r2SCAN+rVV10 gives Bi3Se2S2 [C2/m, no. 12] a crystal density of 6.86 g/cm³, an E_hull (compound itself excluded from the hull) of 133 meV atom⁻¹, a cohesive energy (E_coh) of 3.01 eV per atom and a total density of states (TDOS) at EF of 0.38 per eV per atom.

r2SCAN+rVV10 predicts that an indium phosphide (100) (F-43m)/barium germanate (001) (P2_12_12_1) junction has a W_sep of 0.76 J/m^2, a shortest nearest-neighbor distance across the interface of 2.17 Å and an interfacial dipole shift of 1.56 eV.

r²SCAN gives PdPtZn4 [C2/m] a C46 of 0.3 GPa.

r²SCAN predicts that Au3Mo [R-3m, no. 166] (keeping the MoPd3 lattice) has a mean NN distance of 2.743 Å and a mean bond length between the Au site and its 12 nearest neighbours of 2.773 Å.

isotropic Eliashberg theory in r2SCAN predicts that Rh3Ca2Ge [R-3m, no. 166] has a superconducting transition temperature from isotropic Eliashberg theory of 0.2 K.

G0W0 from r2SCAN predicts that Ru3Cr [P6_3/mmc, no. 194] has an inelastic lifetime τ of 2 eV electrons in the G0W0 approximation of 6.9 fs, a G0W0 electron inelastic scattering length at 2 eV of 1.8 nm, a G0W0 electron inelastic scattering length at 5 eV of 1.4 nm, a quasihole lifetime at 2 eV from one-shot GW of 5.0 fs and a hole λ_inel (2 eV, G₀W₀) of 1.5 nm.

PET-OMAD-S (machine-learned potential) predicts that Al6AgTi [P4/mmm, no. 123] has a frequency of the lowest Γ-point optical mode (negative values denote imaginary frequencies) of 44.59 cm^-1.

r2SCAN+rVV10 gives YNaP2Se6 [P-1, no. 2] a mean Bader charge on sodium atoms of 0.87 e, a mean Bader charge on yttrium atoms of 1.97 e, a mean Bader charge on phosphorus atoms of 0.41 e and a mean Bader charge on selenium atoms of -0.61 e.

GAM gives an O atom occupying a S lattice site (site 1 of 3) in HgBa2S3 [Pnma, no. 62] (sublattice concentration 1/24) a computed largest energy gap near the Fermi level of 1.539 eV and a computed HOMO-LUMO gap of 1.539 eV.

HSE06 predicts that Ni6SnSe2 [I4mm] has a highest Ni on-site moment magnitude within atom-centered spheres of 0.95 Bohr magnetons.

HSE06 gives Al5As3Sb2 [Imm2] (+3% biaxial strain in the (001) plane) a computed band gap Eg of 1.5 eV.

r2SCAN+rVV10 gives GdH2Cl [R-3m, no. 166] a largest atom-resolved magnetic moment of 6.82 Bohr magnetons, a saturation magnetization of 0.00 T and a ferromagnetic stabilization energy relative to the lowest competing magnetic order of -4 meV per magnetic atom.

HSE06 predicts that WCrLaCaO6 [Pc, no. 7] has a computed band gap Eg of 1.3 eV.

r2SCAN+rVV10 gives SnTbRbBr6 [P312, no. 149] a ΔHf of -1.7 eV per atom.

PBEsol gives Ni2Sc4C [Fd-3m, no. 227] a crystal density of 4.68 g/cm³, an E_hull (compound itself excluded from the hull) of 64 meV atom⁻¹ and a total density of states (TDOS) at EF of 0.90 per eV per atom.

r2SCAN+rVV10 predicts that the (001) surface plane of LaTl2RbSeS2 [P2_1/m, no. 11] has a γ_surf of 0.2 J/m^2.

LDA predicts that MnNi4 [I4/m] has a total magnetic moment per atom of 1.0 Bohr magnetons per atom. Experimentally, Ni0.8Mn0.2 (alloy) has a saturation moment per atom of 0.43 μB (96 K, at elevated temperature, not extrapolated to 0 K, magnetization).

HSE06 gives a Si atom occupying a Zn lattice site paired with an Ag atom occupying a Zn lattice site in wurtzite ZnO [P6_3mc, no. 186] a binding energy of the complex (isolated defects minus complex) for Fermi energy at the valence band edge of 0.12 eV, a binding energy of the complex (isolated defects minus complex) for Fermi energy at mid-gap of 1.15 eV, a binding energy of the complex (isolated defects minus complex) for Fermi energy at the conduction band edge of 1.15 eV and a binding energy of the complex (isolated defects minus complex) for neutral defects of 2.55 eV.

MACE-MPA-0 (machine-learned potential) gives Ta2ScLuO8 [C2, no. 5] a frequency of the lowest Γ-point optical mode (negative values denote imaginary frequencies) of 101.3 cm^-1.

r2SCAN+rVV10 gives C18H18Cl2F4N2Pd [P-1, no. 2] a mean Bader atomic volume of nitrogen of 11.7 Å3, a mean Bader atomic volume of hydrogen of 6.3 Å3, a mean Bader atomic volume of palladium of 17.6 Å3, a mean Bader atomic volume of carbon of 9.7 Å3, a mean Bader atomic volume of chlorine of 33.1 Å3 and a mean Bader atomic volume of fluorine of 15.9 Å3.

r2SCAN+rVV10 predicts that amorphous Si59B30Ca6Ba5 oxynitride with 8% N (remark: a learned potential made the glass) has a mass per unit volume of 2.553 g/cm³, an elastic modulus of 59.872 GPa, an average cation coordination number of 4.027, an average distance between bonded atoms of 1.781 Å and an energy of formation ΔEf of -2.723 eV per atom.

r²SCAN gives Sn4Ag4Ba3 [Immm, no. 71] a real permittivity ε′ at 633 nm of -1.3 and an optical dielectric constant (imaginary part, 633 nm) of 11.

r2SCAN+rVV10 gives amorphous Ta59Hf18Zr18Si5 oxide (remark: a learned potential made the glass) a minimum thermal conductivity κ_min at 300 K from the Cahill model of 0.83 W/(m K), a Cahill–Pohl κ_min(T → ∞) of 0.91 W/(m K), a longitudinal sound velocity of 4.49 km/s and a vT of 2.37 km/s.

PBEsol predicts that LiSr2AgO4 [P4/mmm] (+3% uniaxial strain along [001], other dimensions held) (remark: without LO-TO splitting) has a highest phonon wavenumber at q = 0 (without LO–TO splitting) of 581 cm^-1.